Simulation summary

| compound | symmetry | functional | N(E$_F$) with SOC [per eV per atom] |
|---|---|---|---|
| Cs$_2$PuBr$_4$ (cesium plutonium bromide) | I4/mmm | r2SCAN+rVV10 | 0.47 |